* MgNbPt2 in P4/mmm, no. 123: PET-OMat-S (machine-learned potential) volume of the conventional unit cell 64.68 Å³, number of formula units Z 1, volume per atom 16.17 Å³
* KAg2TaS4 in Ama2, no. 40: DFT-r2SCAN volume of the conventional unit cell 904.6 Å³, number of atoms in the cell 32, volume per atom 28.27 Å³
* cubic titanium carbide: DFT-r2SCAN volume of the conventional unit cell (8 atoms) 81.34 Å³
* Sr4Ag3Zn in Pmm2: DFT-r2SCAN volume of the conventional unit cell (Z = 1) 253.1 Å³, volume per atom 31.64 Å³